Simulation summary

Q: What does vdW-DF-cx give for trigonal NaBiGe₂Cl₁₄ in P-31c?
A: The theoretical electronic band gap is 1.19 eV.

Q: What does r2SCAN give for ReO3-type CaHfF₆?
A: The volume is 19.2 Å³/atom.